DFT results

## Y3P2Bi [P-3m1], at a pressure of 1 GPa
r²SCAN results
relative volume change: -1.242 %

## CO2 [R-3c], at 1 GPa
HSE06+D3 results
relative volume change: -9.611 %

## Mn3Fe3Pt2Ni2 [P4mm], at a pressure of 6 GPa
GGA-PBEsol results
relative volume change: -2.912 %

## WPt5 [P4/mmm], at a pressure of 5 GPa
r²SCAN results
relative volume change: -1.716 %

## Ti2WPt3 [P3m1], at 12 GPa
GGA-PBEsol results
relative volume change: -4.597 %

## ordered Sc0.5Al0.5N [R-3m], at a pressure of 5 GPa
r²SCAN results
relative volume change: -1.999 %

## In2Al3P5 [I-4m2], at 2 GPa
HSE results
relative volume change: -2.302 %

## Co2NiGe2 [R3m], at a pressure of 12 GPa
r²SCAN results
relative volume change: -5.771 %

## ordered Sc0.5In0.5N [P3m1], at a pressure of 8 GPa
r²SCAN results
relative volume change: -5.454 %

## PbTiGeO5 [C2/c], at a pressure of 16 GPa
r²SCAN results
relative volume change: -10.06 %